Calculated properties

[r2SCAN meta-GGA] AgZnIn2 [R-3m]: CIE 1976 lightness = 92, a* value = 0.00, CIELAB b* = 0.00, C* value in CIELAB color space = 0.00
[r2SCAN meta-GGA] BaRhIrGa2 [I-4m2, tetragonal]: CIE 1976 lightness = 76, a* value = 2, CIELAB b* = 1, C* value in CIELAB color space = 2
[r2SCAN meta-GGA] TmAu [Cmcm]: CIE 1976 lightness = 83, a* value = 1, CIELAB b* = 4, C* value in CIELAB color space = 4
[r2SCAN meta-GGA] Y2Nb2C3 [C2/m, monoclinic]: CIE 1976 lightness = 71, a* value = 3, CIELAB b* = 4, C* value in CIELAB color space = 6
[r2SCAN meta-GGA] ZrCu5Al7 [Imm2, orthorhombic]: CIE 1976 lightness = 81, a* value = 0.00, CIELAB b* = 0.00, C* value in CIELAB color space = 1
[r2SCAN+rVV10] La2NTe [P4/nmm]: CIE 1976 lightness = 49, a* value = -1, CIELAB b* = -12, C* value in CIELAB color space = 12
[r2SCAN meta-GGA] YGe [Pnma, orthorhombic]: CIE 1976 lightness = 72, a* value = -2, CIELAB b* = -3, C* value in CIELAB color space = 3
[r2SCAN meta-GGA] ScZr12Al3 [P4/mmm, tetragonal]: CIE 1976 lightness = 80, a* value = 0.00, CIELAB b* = 2, C* value in CIELAB color space = 2
[r2SCAN meta-GGA] Zr4SnC3 [P6_3/mmc, hexagonal]: CIE 1976 lightness = 76, a* value = 1, CIELAB b* = 4, C* value in CIELAB color space = 4
[r2SCAN+rVV10] Sr2Ni2Si [R-3m, rhombohedral]: CIE 1976 lightness = 70, a* value = 9, CIELAB b* = -4, C* value in CIELAB color space = 10
[r2SCAN meta-GGA] K3CeF8 [Pm-3m, cubic]: CIE 1976 lightness = 24, a* value = 16, C* value in CIELAB color space = 16
[r2SCAN meta-GGA] MgGa4 [Imma, orthorhombic]: CIE 1976 lightness = 95, a* value = 0.00, CIELAB b* = -1, C* value in CIELAB color space = 1
[r2SCAN meta-GGA] CoAl3 [P6_3/mmc, hexagonal]: CIE 1976 lightness = 76, a* value = 0.00, CIELAB b* = 2, C* value in CIELAB color space = 2
[r2SCAN meta-GGA] SrMgAg4Al2 [R-3m, rhombohedral]: CIE 1976 lightness = 85, a* value = 9, CIELAB b* = 12, C* value in CIELAB color space = 15
[r2SCAN meta-GGA] Sc6RhPd5 [Cmmm, orthorhombic]: CIE 1976 lightness = 71, a* value = 8, CIELAB b* = 22, C* value in CIELAB color space = 23
[r2SCAN meta-GGA] YMgCu4 [F-43m, cubic]: CIE 1976 lightness = 82, a* value = 5, CIELAB b* = 10, C* value in CIELAB color space = 11